Simulation summary

compound; symmetry; theory; E_form [eV per atom]
Sr4Li3H12; Im-3m; r2SCAN meta-GGA; -0.45